Simulation summary

* Ca-Au-In-Al compound CaAuInAl (Cmc2_1, orthorhombic): r2SCAN meta-GGA ρ × λ (worst axis) 31.3 ×10⁻¹⁶ Ω m²
* Nb-Cr-Rh compound Nb2CrRh9 (P4/mmm, tetragonal): r2SCAN meta-GGA ρ × λ (worst axis) 22.3 ×10⁻¹⁶ Ω m²
* Mn-Au-Bi compound MnAu5Bi (P4/mmm, tetragonal): r2SCAN meta-GGA ρ × λ (worst axis) 17.4 ×10⁻¹⁶ Ω m²
* Ti3Ni7As4 (C2/m): r2SCAN meta-GGA ρ × λ (worst axis) 29.1 ×10⁻¹⁶ Ω m²
* CePt2GeSi (P4/nmm): r2SCAN meta-GGA ρ × λ (worst axis) 40.4 ×10⁻¹⁶ Ω m²
* Ba-Mg-Ag compound Ba3Mg4Ag2 (C2/m, monoclinic): r2SCAN meta-GGA ρ × λ (worst axis) 32.4 ×10⁻¹⁶ Ω m²
* Sc6GaS5 (scandium gallium sulfide) (C2/m, monoclinic): r2SCAN meta-GGA ρ × λ (worst axis) 17.0 ×10⁻¹⁶ Ω m²
* Ti-Rh-Au compound Ti3Rh2Au (P4/mmm, tetragonal): r2SCAN meta-GGA ρ × λ (worst axis) 14.8 ×10⁻¹⁶ Ω m², transport spin polarization P_t 4 %
* Mg-Ru-Ga compound Mg2Ru3Ga5 (C2/c, monoclinic): r2SCAN meta-GGA ρ × λ (worst axis) 57.5 ×10⁻¹⁶ Ω m²
* Sr2RhAg (P21/m): r2SCAN meta-GGA ρ × λ (worst axis) 78.4 ×10⁻¹⁶ Ω m²
* Cr-Pd-Pt compound CrPd2Pt5 (I4/mmm, tetragonal): r2SCAN meta-GGA ρ × λ (worst axis) 11.2 ×10⁻¹⁶ Ω m²
* La-In compound La4In5 (P6_3/mcm, hexagonal): r2SCAN meta-GGA ρ × λ (worst axis) 34.9 ×10⁻¹⁶ Ω m²
* Hf-Pd-Au compound HfPd3Au2 (Cmmm, orthorhombic): r2SCAN meta-GGA ρ × λ (worst axis) 30.7 ×10⁻¹⁶ Ω m²
* Co4Ir (Imma): r2SCAN meta-GGA ρ × λ (worst axis) 11.9 ×10⁻¹⁶ Ω m², transport spin polarization P_t 48 %
* Fe-Pt compound Fe5Pt (Cmmm, orthorhombic): r2SCAN meta-GGA ρ × λ (worst axis) 11.4 ×10⁻¹⁶ Ω m², transport spin polarization P_t 68 %
* W-Ru-Ir compound W2RuIr (Pmma, orthorhombic): r2SCAN meta-GGA ρ × λ (worst axis) 7.70 ×10⁻¹⁶ Ω m²
* Sr2Cu3InGa4 (P-4m2): r2SCAN meta-GGA ρ × λ (worst axis) 23.4 ×10⁻¹⁶ Ω m²
* Mg-Rh-In compound MgRh6In5 (Cmmm, orthorhombic): r2SCAN meta-GGA ρ × λ (worst axis) 23.9 ×10⁻¹⁶ Ω m²
* Zr-Mn-Zn compound Zr2MnZn3 (R-3m, rhombohedral): r2SCAN meta-GGA ρ × λ (worst axis) 32.0 ×10⁻¹⁶ Ω m²
* Rh-Pt-Zn compound RhPt2Zn6 (C2/m, monoclinic): r2SCAN meta-GGA ρ × λ (worst axis) 18.7 ×10⁻¹⁶ Ω m²
* Sr-Pt-Ga-Al compound Sr2PtGa3Al4 (P-4m2, tetragonal): r2SCAN meta-GGA ρ × λ (worst axis) 53.5 ×10⁻¹⁶ Ω m²
* V-Fe-Zn compound V2Fe3Zn2 (Cmmm, orthorhombic): r2SCAN meta-GGA ρ × λ (worst axis) 72.9 ×10⁻¹⁶ Ω m²
* Ca2PtAu3Sn4 (P-4m2): r2SCAN meta-GGA ρ × λ (worst axis) 20.0 ×10⁻¹⁶ Ω m²
* V-Fe-Co-Ga compound VFeCo4Ga2 (R-3m, rhombohedral): r2SCAN meta-GGA ρ × λ (worst axis) 472 ×10⁻¹⁶ Ω m²
* Y6Se2S3 (R-3m, rhombohedral): r2SCAN meta-GGA ρ × λ (worst axis) 27.6 ×10⁻¹⁶ Ω m², transport spin polarization P_t 2 %
* Sc-Cu-In compound Sc2Cu2In (P4_2/mnm, tetragonal): r2SCAN meta-GGA ρ × λ (worst axis) 24.0 ×10⁻¹⁶ Ω m²
* Ca-Sc-Pd-Al compound CaScPd2Al4 (Amm2, orthorhombic): r2SCAN meta-GGA ρ × λ (worst axis) 16.7 ×10⁻¹⁶ Ω m²
* Ag-Zn compound Ag6Zn7 (R-3m, rhombohedral): r2SCAN meta-GGA ρ × λ (worst axis) 21.0 ×10⁻¹⁶ Ω m²
* Sc-Ir-Ga compound Sc2IrGa3 (P6_3/mmc, hexagonal): r2SCAN meta-GGA ρ × λ (worst axis) 164 ×10⁻¹⁶ Ω m²
* CrV2Te3Se (Cm, monoclinic): r2SCAN meta-GGA ρ × λ (worst axis) 359 ×10⁻¹⁶ Ω m², transport spin polarization P_t 78 %
* La-Ni-Zn-Ga compound La2Ni2ZnGa3 (Cmmm, orthorhombic): r2SCAN meta-GGA ρ × λ (worst axis) 25.0 ×10⁻¹⁶ Ω m²
* Y-Fe-Al compound YFeAl4 (Pmma, orthorhombic): r2SCAN meta-GGA ρ × λ (worst axis) 46.9 ×10⁻¹⁶ Ω m²